Simulation summary

Q: What does HSE06 give for Ti2PoO6 in Pbcn?
A: The magnetic moment is 0.00 μB per formula unit.

Task: estimate the HSE06 result for MnCo3Ni2 in Amm2 (remark: another spin order may be lower).
Answer: magnetic moment 10.81 μB per formula unit

Q: What does r²SCAN give for TiMn2Co4Sb3 in I-4m2 (remark: the magnetic order is undecided)?
A: The magnetic moment is 9.09 μB per formula unit.

Task: estimate the r²SCAN result for hexagonal V4P3N in P63/mmc (remark: the magnetic order is undecided).
Answer: magnetic moment 0.00 μB per formula unit